Calculated properties

Ca2SnO4 (space group Pbam), wavelength: 193, thickness: 2000, diameter: 50, bias: 3, gap: HSE06, bands: semilocal, shift: 1.24; AMSET (on r²SCAN's bands) (remark: with an input set by hand); electron drift mobility in the photodiode 99.6 cm²/Vs; mobility μ_p of holes in the photodiode material 3.7 cm²/Vs
As2PbSb2SnZn2 (space group No. 40); PET-OMAD-S (machine-learned potential); G_H 20.00 GPa; Young's modulus (Voigt–Reuss–Hill average) 52.64 GPa; max. Γ phonon freq. (computed cell) 245.1 cm-1; energy relative to the C2 ordering 6.451 meV/atom; Poisson's ratio (Voigt–Reuss–Hill average) 0.316; polycrystalline longitudinal sound velocity 3.464 km s⁻¹
Ga2Pd2Sr (space group No. 129); r2SCAN; Sr 4d partial density of states at the Fermi level per eV per Sr atom 0.44; Pd 4d partial density of states at the Fermi level per eV per Pd atom 0.25; Ga 4s partial density of states at the Fermi level per eV per Ga atom 0.072; Ga 4p partial density of states at the Fermi level per eV per Ga atom 0.57
MgRh2Ta (space group No. 123), (110) facet, t_film = 6.4 Å; HSE06 (remark: doubtful: it includes the strain energy of another functional's geometry); surface energy γ 1.94 J/m2
BiBr8Co2Cs (space group No. 148); r²SCAN+U+rVV10; abs(m_spin) on Co (SOC) 2.57 μB
Br5InMnPb (space group No. 15); r²SCAN+U+rVV10; average partial charge on lead by Bader partitioning 1.22 e; average partial charge on manganese by Bader partitioning 1.32 e; average partial charge on indium by Bader partitioning 0.77 e; average partial charge on bromine by Bader partitioning -0.66 e
C2N2H5Cl (space group Cmc21), sheet, 3 layers; HSE06+D3; calculated direct gap E_g,dir 4.923 eV
O7Ru2Y2 pyrochlore, (110) facet, top layer half a plane of O, then half a plane of YRu, half a plane of O and YRuO3, from the bulk band edges; r2SCAN; surface electron affinity 4.22 eV
film of Ag(111) on MoC(10−11); r²SCAN+rVV10; separation work 2.35 J/m2; work of adhesion (capped at twice the metal surface energy) 2.35 J/m2; Young–Dupré contact angle 25.7 °; separation between the metal and substrate slabs 2.38 Å
KPb2LaBr8 (space group P2/m); r2SCAN; E_g (r2SCAN, no SOC) 3.45 eV
I7Nb3Te (space group No. 186); r²SCAN+D4; formation energy -0.68 eV per atom
spinel In2MgS4, In(S); DD-RSH-CAM; (+1/+3) defect level above the top of the valence band 2.53 eV; (+1/+3) defect level below the bottom of the conduction band 0.80 eV; (-1/+1) defect level above the top of the valence band 2.68 eV; (-1/+1) defect level below the bottom of the conduction band 0.65 eV; (-2/-1) defect level above the top of the valence band 3.04 eV; (-2/-1) defect level below the bottom of the conduction band 0.29 eV
CuPd3Se6 (space group No. 146); r2SCAN; V/N 20.0 Å³ per atom
ordered Hg0.25Zn0.75Te (space group No. 31); r²SCAN+rVV10 and r²SCAN (remark: signs depend on the cell's orientation); e15 coefficient -0.04 C/m2; e24 coefficient -0.04 C/m2; e31 coefficient -0.06 C/m2; e32 coefficient -0.05 C/m2; e33 coefficient -0.04 C/m2
Al2RhBr8 (space group C2/m); r²SCAN+rVV10 shifted to the HSE06 gap; calculated absorption edge offset above E_g 0.44 eV; photon energy at which the direct absorption coefficient reaches 10 μm⁻¹ 4.11 eV; direct absorption coefficient at 589 nm 0.00 per μm; maximum theoretical PV efficiency for a 0.5-micrometer-thick absorber (direct absorption only) 4.1 %
GeInS3 (space group No. 12); r²SCAN+rVV10; mean In on-site force constant 109 N/m; mean Ge on-site force constant 236 N/m; mean S on-site force constant 131 N/m
Mn2TiV (space group No. 123), isolated Ca solute atom; r2SCAN (remark: it replaces Ti; with a chemical potential of -0.21 eV for the replaced atom); dissolution energy from the elemental solute 2.83 eV
AlGeTe3 (space group No. 162); rev-vdW-DF2; wavenumber of the lowest-lying optical phonon at the Brillouin zone centre (negative if imaginary) 52.08 cm-1
Hf0.9Y0.1O1.95/GaN; r²SCAN with hybrid band edges (remark: a learned potential made the glass); valence band offset (VBO, hole barrier) 1.116 eV
BeCd3Se4 (space group No. 160); PET-MAD-S 1.6 (machine-learned potential); V/N 25.8 Å³ per atom
LiZnN(110)/SrZrN2(10-14), coincidence cell 2; r²SCAN+rVV10; ideal work of separation (W_sep) 1.64 J/m2; closest atomic contact across the interface 2.02 Å; interfacial dipole energy 0.957 eV
CuNi2O24P6Ti3 (space group No. 1); r²SCAN+U; elastic constant C24 -18.0 GPa; elastic constant C25 5.0 GPa; elastic constant C26 -18.2 GPa; elastic constant C34 -3.1 GPa; elastic constant C35 -20.4 GPa; elastic constant C36 -3.1 GPa
Ca2Ga6Sr (space group No. 191); r2SCAN; V/N 23.9 Å³ per atom
AlSnV4 (space group No. 65), Mössbauer hyperfine parameters of 119Sn; r2SCAN; Sn Mössbauer isomer shift with respect to CaSnO3 or SnO2 1.53 mm/s; Mössbauer quadrupole splitting of tin 0.85 mm/s; tin electric field gradient (V_zz) -10.1 ×10²¹ V/m²; EFG asymmetry (Sn) 0.26